First-principles data

r2SCAN+rVV10 gives C17H19Co [#4] an EFG Vzz (Co) of 12.4 ×10²¹ V/m², an EFG asymmetry parameter η at the Co site of 0.33, a size of the Co NMR quadrupolar coupling CQ of 126 MHz and a highest NQR transition frequency for Co of 26.6 MHz.
r2SCAN meta-GGA predicts that a CaPb3 contact to zinc selenide (001) has a specific interfacial energy of -0.54 J/m².
r2SCAN+U predicts that RbInTiF6 [#8] has a mean Rb Bader volume of 24.9 Å^3, a mean In Bader volume of 27.3 Å^3, a mean Ti Bader volume of 6.5 Å^3 and a mean F Bader volume of 15.1 Å^3.
TM predicts that WCo4Al3 [#139] has an enthalpy of formation of -0.43 eV per atom.
rev-vdW-DF2 gives Sr2SOCl2 [C2] a lowest q = 0 optical phonon frequency ν_opt (minus sign if imaginary) of -79.85 cm^-1.
r2SCAN meta-GGA gives yttrium thiophosphate (YPS4) [#142] (T = 300 K) a third-order anharmonic force in classically sampled thermal configurations as a percent of the harmonic force of 16, a four-phonon percentage of the total scattering rate of heat-carrying phonons of 6 and a percent of lattice heat conduction due to interband phonon tunneling of 20.
r2SCAN meta-GGA gives VMoCo6 [#123] a Drude plasma energy ħΩ_p of 3.61 eV, an rms electron group velocity at EF of 3.73 ×10⁵ m/s, an electrical resistivity times electron MFP of 17.3 ×10⁻¹⁶ Ω m², a lowest plasma frequency ωp of 3.58 eV, a Drude plasma energy (maximum over directions) of 3.66 eV and a resistivity–mean free path product along the best axis of 16.2 ×10⁻¹⁶ Ω m².
DFT (PBEsol) gives Zr2MoAu [#225] (+1% biaxial strain parallel to (001)) a lowest q = 0 optical phonon frequency ν_opt (minus sign if imaginary) of 122.0 cm^-1.